Simulation summary

Within r²SCAN, HgBeZr (Cmcm, #63) is found to have an electric field gradient Vzz at Zr of 2.54 ×10²¹ V/m², a ηQ(Zr) of 0.13, an absolute value of the nuclear quadrupole coupling constant of zirconium of 10.8 MHz, a highest pure quadrupole resonance frequency of zirconium of 3.23 MHz, an electric field gradient Vzz at Be of 0.27 ×10²¹ V/m² and a ηQ(Be) of 0.20.
C₁₁H₁₂Cl₂N₂S₂ (Fdd2, #43) was studied in r2SCAN+rVV10, where its electric field gradient Vzz at N equals 2.29 ×10²¹ V/m², its ηQ(N) equals 0.50, its absolute value of the nuclear quadrupole coupling constant of nitrogen equals 1.13 MHz, its highest pure quadrupole resonance frequency of nitrogen equals 0.989 MHz, its electric field gradient Vzz at S equals -20.6 ×10²¹ V/m² and its ηQ(S) equals 0.90.
Cu₃MnSe₄O₁₂ (P-1, #2) was studied in r2SCAN+U, where its electric field gradient Vzz at Mn equals -8.22 ×10²¹ V/m², its ηQ(Mn) equals 0.87, its absolute value of the nuclear quadrupole coupling constant of manganese equals 65.6 MHz and its highest pure quadrupole resonance frequency of manganese equals 17.7 MHz.
Within r2SCAN+rVV10, CsPbBrCl2 (P4/mbm) is found to have an electric field gradient Vzz at Cs of 5.61 ×10²¹ V/m², a ηQ(Cs) of 0.61, an absolute value of the nuclear quadrupole coupling constant of cesium of 0.466 MHz, a highest pure quadrupole resonance frequency of cesium of 0.096 MHz, an electric field gradient Vzz at Pb of 0.48 ×10²¹ V/m² and a ηQ(Pb) of 0.00.
Within r²SCAN, ReCa₄N₅ (I4, #79) is found to have an electric field gradient Vzz at Ca of -2.81 ×10²¹ V/m², a ηQ(Ca) of 0.20, an absolute value of the nuclear quadrupole coupling constant of calcium of 2.77 MHz, a highest pure quadrupole resonance frequency of calcium of 0.591 MHz, an electric field gradient Vzz at Re of 51.8 ×10²¹ V/m² and a ηQ(Re) of 0.00.
Within r²SCAN, Ir₄RuTi₅ (P4/mmm, #123) is found to have an electric field gradient Vzz at Ru of -3.23 ×10²¹ V/m², a ηQ(Ru) of 0.00, an absolute value of the nuclear quadrupole coupling constant of ruthenium of 35.9 MHz and a highest pure quadrupole resonance frequency of ruthenium of 10.8 MHz.
Within r²SCAN, GaZnV₆ (Amm2, #38) is found to have an electric field gradient Vzz at Zn of 0.60 ×10²¹ V/m², a ηQ(Zn) of 0.87, an absolute value of the nuclear quadrupole coupling constant of zinc of 1.78 MHz, a highest pure quadrupole resonance frequency of zinc of 0.480 MHz, an electric field gradient Vzz at Ga of 0.36 ×10²¹ V/m² and a ηQ(Ga) of 0.23.
Within r²SCAN, Ca3InSn2 (P4/mmm) is found to have an electric field gradient Vzz at In of 6.59 ×10²¹ V/m², a ηQ(In) of 0.00, an absolute value of the nuclear quadrupole coupling constant of indium of 123 MHz, a highest pure quadrupole resonance frequency of indium of 20.5 MHz, an electric field gradient Vzz at Sn of -6.55 ×10²¹ V/m² and a ηQ(Sn) of 0.00.
Zn₂HgCs₂Cl₆ (P-1, #2) was studied in r2SCAN+rVV10, where its electric field gradient Vzz at Cs equals 2.92 ×10²¹ V/m², its ηQ(Cs) equals 0.73, its absolute value of the nuclear quadrupole coupling constant of cesium equals 0.242 MHz, its highest pure quadrupole resonance frequency of cesium equals 0.049 MHz, its electric field gradient Vzz at Zn equals -5.63 ×10²¹ V/m² and its ηQ(Zn) equals 0.79.
Within r2SCAN+U, V₃Zn₂O₈ (R-3m, #166) is found to have an electric field gradient Vzz at Zn of -0.30 ×10²¹ V/m², a ηQ(Zn) of 0.00, an absolute value of the nuclear quadrupole coupling constant of zinc of 0.875 MHz, a highest pure quadrupole resonance frequency of zinc of 0.262 MHz, an electric field gradient Vzz at V of -9.05 ×10²¹ V/m² and a ηQ(V) of 0.19.
Within r²SCAN, W₃Nb₄Ta (Pmna, #53) is found to have an electric field gradient Vzz at Ta of 11.5 ×10²¹ V/m², a ηQ(Ta) of 0.81, an absolute value of the nuclear quadrupole coupling constant of tantalum of 880 MHz and a highest pure quadrupole resonance frequency of tantalum of 175 MHz.
Within r²SCAN, Rb3Nb3O6(BO3)2 (P31m) is found to have an electric field gradient Vzz at Rb of 4.40 ×10²¹ V/m², a ηQ(Rb) of 0.53, an absolute value of the nuclear quadrupole coupling constant of rubidium of 14.2 MHz, a highest pure quadrupole resonance frequency of rubidium of 7.42 MHz, an electric field gradient Vzz at Nb of -2.00 ×10²¹ V/m² and a ηQ(Nb) of 0.77.
Within r²SCAN, MnCu4In (P63mc) is found to have an electric field gradient Vzz at Mn of -1.04 ×10²¹ V/m², a ηQ(Mn) of 0.00, an absolute value of the nuclear quadrupole coupling constant of manganese of 8.33 MHz, a highest pure quadrupole resonance frequency of manganese of 2.50 MHz, an electric field gradient Vzz at In of -2.74 ×10²¹ V/m² and a ηQ(In) of 0.00.
Sc2TiS4 (C2/m) was studied in r²SCAN, where its electric field gradient Vzz at Sc equals -0.66 ×10²¹ V/m², its ηQ(Sc) equals 0.32, its absolute value of the nuclear quadrupole coupling constant of scandium equals 3.52 MHz, its highest pure quadrupole resonance frequency of scandium equals 0.746 MHz, its electric field gradient Vzz at Ti equals -4.21 ×10²¹ V/m² and its ηQ(Ti) equals 0.50.
SrNiReO6 (C2) was studied in r2SCAN+U, where its electric field gradient Vzz at Sr equals -3.26 ×10²¹ V/m², its ηQ(Sr) equals 0.25, its absolute value of the nuclear quadrupole coupling constant of strontium equals 24.1 MHz, its highest pure quadrupole resonance frequency of strontium equals 3.99 MHz, its electric field gradient Vzz at Ni equals -2.05 ×10²¹ V/m² and its ηQ(Ni) equals 0.37.
Within r²SCAN, Ti₃FeS₆ (P-31c, #163) is found to have an electric field gradient Vzz at Fe of 10.2 ×10²¹ V/m², a ηQ(Fe) of 0.57, an electric field gradient Vzz at S of 2.30 ×10²¹ V/m², a ηQ(S) of 0.49, an absolute value of the nuclear quadrupole coupling constant of sulfur of 3.86 MHz and a highest pure quadrupole resonance frequency of sulfur of 2.01 MHz.
Within r²SCAN, Ti2Au3Zn (P-3m1) is found to have an electric field gradient Vzz at Zn of 0.59 ×10²¹ V/m², a ηQ(Zn) of 0.00, an absolute value of the nuclear quadrupole coupling constant of zinc of 1.74 MHz and a highest pure quadrupole resonance frequency of zinc of 0.522 MHz.
Within r²SCAN, RuZnBa₂O₆ (Fm-3m, #225) is found to have an electric field gradient Vzz at Ba of 0.00 ×10²¹ V/m², an electric field gradient Vzz at Zn of 0.00 ×10²¹ V/m², an electric field gradient Vzz at Ru of 0.00 ×10²¹ V/m², an electric field gradient Vzz at O of 7.30 ×10²¹ V/m², a ηQ(O) of 0.00 and an absolute value of the nuclear quadrupole coupling constant of oxygen of 4.52 MHz.
Zn₂Ti₃Hf (P4mm, #99) was studied in r²SCAN, where its electric field gradient Vzz at Hf equals 2.43 ×10²¹ V/m², its ηQ(Hf) equals 0.00, its absolute value of the nuclear quadrupole coupling constant of hafnium equals 198 MHz and its highest pure quadrupole resonance frequency of hafnium equals 42.4 MHz.
Within r2SCAN+rVV10, C₈H₂₂I₄N₂Pb (P2₁/c, #14) is found to have an electric field gradient Vzz at N of 1.32 ×10²¹ V/m², a ηQ(N) of 0.25, an absolute value of the nuclear quadrupole coupling constant of nitrogen of 0.654 MHz, a highest pure quadrupole resonance frequency of nitrogen of 0.531 MHz, an electric field gradient Vzz at Pb of -9.02 ×10²¹ V/m² and a ηQ(Pb) of 0.65.
CuSbTe (Pnma, #62) was studied in r2SCAN+rVV10, where its electric field gradient Vzz at Cu equals 3.50 ×10²¹ V/m², its ηQ(Cu) equals 0.56, its absolute value of the nuclear quadrupole coupling constant of copper equals 18.6 MHz, its highest pure quadrupole resonance frequency of copper equals 9.79 MHz, its electric field gradient Vzz at Sb equals -20.9 ×10²¹ V/m² and its ηQ(Sb) equals 0.43.
Within r²SCAN, Ga₂Cu₂Ni₅ (C2/m, #12) is found to have an electric field gradient Vzz at Cu of -1.45 ×10²¹ V/m², a ηQ(Cu) of 0.56, an absolute value of the nuclear quadrupole coupling constant of copper of 7.70 MHz, a highest pure quadrupole resonance frequency of copper of 4.05 MHz, an electric field gradient Vzz at Ga of 3.97 ×10²¹ V/m² and a ηQ(Ga) of 0.40.
C₂₈H₂₂N₂Nd₂O₁₈ (P-1, #2) was studied in r2SCAN+rVV10, where its electric field gradient Vzz at N equals -4.93 ×10²¹ V/m², its ηQ(N) equals 0.21, its absolute value of the nuclear quadrupole coupling constant of nitrogen equals 2.44 MHz and its highest pure quadrupole resonance frequency of nitrogen equals 1.96 MHz.
Within r2SCAN+U+rVV10, CrRb₂BrCl₃ (Aea2, #41) is found to have an electric field gradient Vzz at Cr of -5.10 ×10²¹ V/m², a ηQ(Cr) of 0.16, an absolute value of the nuclear quadrupole coupling constant of chromium of 18.5 MHz, a highest pure quadrupole resonance frequency of chromium of 9.29 MHz, an electric field gradient Vzz at Br of 14.4 ×10²¹ V/m² and a ηQ(Br) of 0.13.
Within r²SCAN, LuK₃Si₃O₉ (Pmn2₁, #31) is found to have an electric field gradient Vzz at Lu of 6.41 ×10²¹ V/m², a ηQ(Lu) of 0.95, an absolute value of the nuclear quadrupole coupling constant of lutetium of 541 MHz and a highest pure quadrupole resonance frequency of lutetium of 105 MHz.
Within r²SCAN, Cd₂Ag₃Sr (P6/mmm, #191) is found to have an electric field gradient Vzz at Cd of -6.29 ×10²¹ V/m² and a ηQ(Cd) of 0.00.
YK₃As₂O₆ (P-3m1, #164) was studied in r²SCAN, where its electric field gradient Vzz at Y equals -0.35 ×10²¹ V/m², its ηQ(Y) equals 0.00, its electric field gradient Vzz at As equals -24.5 ×10²¹ V/m², its ηQ(As) equals 0.00, its absolute value of the nuclear quadrupole coupling constant of arsenic equals 185 MHz and its highest pure quadrupole resonance frequency of arsenic equals 92.3 MHz.
Within r²SCAN, Al₃RhGd₂ (P6₃/mmc, #194) is found to have an electric field gradient Vzz at Al of -1.77 ×10²¹ V/m², a ηQ(Al) of 0.19, an absolute value of the nuclear quadrupole coupling constant of aluminum of 6.28 MHz and a highest pure quadrupole resonance frequency of aluminum of 1.87 MHz.
Within r²SCAN, CuMgAs (P4/nmm, #129) is found to have an electric field gradient Vzz at Mg of -0.39 ×10²¹ V/m², a ηQ(Mg) of 0.00, an absolute value of the nuclear quadrupole coupling constant of magnesium of 1.88 MHz, a highest pure quadrupole resonance frequency of magnesium of 0.563 MHz, an electric field gradient Vzz at Cu of -0.66 ×10²¹ V/m² and a ηQ(Cu) of 0.00.
Hf₂SiP₃ (P-4m2, #115) was studied in r²SCAN, where its electric field gradient Vzz at Hf equals -6.02 ×10²¹ V/m², its ηQ(Hf) equals 0.41, its absolute value of the nuclear quadrupole coupling constant of hafnium equals 490 MHz, its highest pure quadrupole resonance frequency of hafnium equals 103 MHz, its electric field gradient Vzz at Si equals -8.22 ×10²¹ V/m² and its ηQ(Si) equals 0.00.
Within r²SCAN, LuYO3 (Pnma) is found to have an electric field gradient Vzz at Lu of 15.0 ×10²¹ V/m², a ηQ(Lu) of 0.49, an absolute value of the nuclear quadrupole coupling constant of lutetium of 1262 MHz, a highest pure quadrupole resonance frequency of lutetium of 264 MHz, an electric field gradient Vzz at Y of -11.4 ×10²¹ V/m² and a ηQ(Y) of 0.76.
Cr₂FeKO₈ (C2/m, #12) was studied in r2SCAN+U, where its electric field gradient Vzz at K equals -2.26 ×10²¹ V/m², its ηQ(K) equals 0.05, its absolute value of the nuclear quadrupole coupling constant of potassium equals 3.30 MHz, its highest pure quadrupole resonance frequency of potassium equals 1.65 MHz, its electric field gradient Vzz at Fe equals -0.37 ×10²¹ V/m² and its ηQ(Fe) equals 0.39.